crystal  space group  theory  Se-site Vzz [×10²¹ V/m²]  Se-site field-gradient asymmetry parameter
rhombohedral AgLaSe2  R-3m  r2SCAN+rVV10  -3.88  0.00